SrCuSb (P63/mmc), (10-10) surface, ending in Cu (out of CuSb) over Sb (out of CuSb) and 2 Sr by r2SCAN+rVV10 → γ$_{surf}$ 0.90 J/m²
CH3N4NaO2 (P21/c) by r2SCAN+rVV10 → V$_{zz}$ at the Na nucleus 0.23 ×10²¹ V/m², EFG asymmetry parameter η at the Na site 0.79, magnitude of the Na quadrupole coupling constant 0.584 MHz, frequency of the uppermost Na NQR line 0.321 MHz, V$_{zz}$ at the C nucleus 1.66 ×10²¹ V/m², EFG asymmetry parameter η at the C site 0.97
AlInF$_{6}$ (P$\bar{3}$1c, no. 163) by r2SCAN → calculated direct band gap 6.23 eV
GaScO$_{3}$ (P6$_{3}$cm, no. 185) by r2SCAN → G-modulus 92 GPa, modulus of elasticity in tension 239 GPa
Au$_{5}$CaGe$_{2}$ (Immm, no. 71) by r2SCAN → unscreened Drude ħω_p 4.94 eV, lowest bare plasma energy over all polarisations 4.85 eV, first (lowest) plasmon energy 11.98 eV, negative of the ratio of the real to the imaginary part of the permittivity at 633 nm 0.35, α$_{s}$ (opaque sample) 38 %, daylight transmission at 10 nm thickness 28 %
SnGaAg$_{2}$Ba (P4/nmm, no. 129) by r2SCAN → real part of the dielectric constant at a wavelength of 633 nm -10, imaginary relative permittivity (2nk) at 633 nm 16
Au$_{8}$Ag$_{2}$Rh (C2/m, no. 12) by r2SCAN → ⟨q$_{Bader}$⟩(Rh) 0.06 e, ⟨q$_{Bader}$⟩(Ag) 0.28 e, ⟨q$_{Bader}$⟩(Au) -0.08 e
alpha'-Sr2SiO4 (Pnma) by diffusion Monte Carlo on cohesion (with LDA's fixed nodes, against r2SCAN) → ΔE$_{coh}$ (DMC − DFT) -0.06 eV per atom
SnBiSbO$_{6}$ (P312, no. 149) by r2SCAN → energy offset between the first and second valence bands 1.10 eV
Fe$_{4}$NbTi (P$\bar{3}$m1, no. 164) by r2SCAN → calculated bandgap 0.00 eV
C$_{12}$H$_{10}$CdCl$_{2}$N$_{6}$S$_{2}$ (P2/c, no. 13) by r2SCAN+rVV10 shifted to the HSE06 gap → n$_{∞}$ 2.03, ε$_{inf}$ 4.11, index of refraction at 589 nm 1.69, Δn(λ → ∞) 0.528, birefringence (λ = 589 nm) 1.019, threshold energy for direct absorption of 1 per micrometer 1.44 eV
Mn$_{2}$LaN$_{2}$ (P$\bar{3}$m1, no. 164) by r2SCAN → ΔH$_{f}$ -0.80 eV per atom
VSn$_{2}$BaCl$_{8}$ (P$\bar{1}$, no. 2) by r2SCAN+U+rVV10 → net spin moment 0.00 Bohr magnetons per atom
Ti$_{2}$WHfSi$_{4}$ (Pmm2, no. 25) by r2SCAN → DOS near E$_{F}$ (about ±0.2 eV) 0.434 states/eV per atom
Sn$_{3}$RuCa$_{2}$ (P6$_{3}$/mmc, no. 194) by r2SCAN → optical absorption per unit volume of a small spherical particle in water between 400 and 700 nm 12 μm²/μm³, optical absorption per unit volume of a small spherical particle in water between 700 and 1350 nm 2.3 μm²/μm³
orthorhombic PbTl$_{3}$Br$_{5}$ by r2SCAN+rVV10 → CBM effective mass 0.89 mₑ